1. Nb4Cu in No. 69: HSE06 hybrid DFT conventional cell volume (20 atoms) 334.2 Å³, volume per atom 16.71 Å³
2. NaSr2Au4 in No. 166: r2SCAN meta-GGA cell volume (hexagonal axes, 21 atoms) 529.0 Å³
3. Pd2Rh2Cu in Cmcm: r2SCAN meta-GGA cell volume V (Z = 4) 275.5 Å³
4. rutile germanium(IV) oxide: RPBE unit cell volume 61.49 Å³, number of formula units Z 2
5. Ta4S in No. 129: optB88-vdW unit cell volume (10 atoms) 177.3 Å³
6. Bi2S2Te in No. 12: HSE06+D3(BJ) unit-cell volume 272.1 Å³, number of formula units Z 2
7. YRuAl in P-62m: HSEsol unit-cell volume (9 atoms) 164.3 Å³
8. PbBi2Se4 in No. 166: r2SCAN+rVV10 volume of the conventional unit cell (hexagonal axes, 21 atoms) 610.1 Å³, volume per atom 29.05 Å³
9. Ga3AlPAs3 in No. 25: mBEEF (remark: doubtful: the cell may not be fully relaxed) unit-cell volume 178.7 Å³, number of formula units Z 1
10. NbN in Fm-3m: DFT (PBEsol) conventional cell volume (Z = 4) 83.52 Å³
11. WH in P63/mmc: LAK volume of the conventional unit cell 36.18 Å³, number of atoms in the cell 4
12. Na2HgSnSe4 in No. 82: r2SCAN+rVV10 volume of the unit cell 477.3 Å³, number of atoms in the cell 16
13. CaYTiPt2 in I-4m2: r2SCAN+SOC unit cell volume 228.8 Å³, number of formula units Z 2
14. CaHg2Cd2S5 in No. 44: r2SCAN-L unit cell volume (Z = 2) 539.6 Å³
15. ScZrRhCu in No. 216: r2SCAN meta-GGA cell volume V 275.0 Å³, number of atoms in the cell 16
16. cubic potassium trifluoromanganate: PET-OMat-S (machine-learned potential) unit cell volume (5 atoms) 77.46 Å³
17. BaY2Pb2 in No. 139: DFT (PBE) unit cell volume 368.5 Å³, number of formula units Z 2
18. TlCo3O6 in No. 12: r2SCAN+U volume of the conventional unit cell 221.2 Å³, number of atoms in the cell 20
19. Hf2ZnAl3 in No. 166: r2SCAN meta-GGA unit cell volume (hexagonal axes) 301.0 Å³, number of atoms in the cell 18
20. ordered Zr0.5Ti0.5O2 in No. 31: DFT (PBE) conventional cell volume 231.1 Å³, number of atoms in the cell 12, volume per atom 19.26 Å³
21. KGdZnTe3 in Cmcm: r2SCAN meta-GGA unit cell volume 816.7 Å³, number of formula units Z 4
22. Hf5Ti3Mo6 in Pm: DFT (PBEsol) cell volume V 241.1 Å³, number of formula units Z 1
23. NaInS2 in No. 164: r2SCAN meta-GGA conventional cell volume 84.63 Å³, number of formula units Z 1, volume per atom 21.16 Å³
24. TaV2MoCN3 in P3m1: r2SCAN meta-GGA unit cell volume (8 atoms) 77.03 Å³
25. Ca3Ga2O6 in I4/mmm: HSE06 hybrid DFT unit cell volume (22 atoms) 269.5 Å³
26. HgAsO3 in No. 162: vdW-DF3-opt2 conventional cell volume (10 atoms) 160.2 Å³
27. PbCd3SSe3 in No. 25: PET-OMAD-S (machine-learned potential) cell volume 235.8 Å³, number of formula units Z 1
28. RhPt in No. 123: PET-OMat-S (machine-learned potential) cell volume V (2 atoms) 29.58 Å³
29. Cs16Ag7Bi8RhCl48 in No. 225: HSEsol volume of the unit cell (Z = 4) 9798 Å³
30. SrTiO3 in P4/mbm: rSCAN unit cell volume (Z = 2) 119.5 Å³
31. AlBP2 in P-4m2: rMS-RPBEl conventional cell volume (Z = 2) 128.1 Å³
32. Ti2CoAl in No. 123: DFT (PBEsol) cell volume V 56.11 Å³, number of atoms in the cell 4, volume per atom 14.03 Å³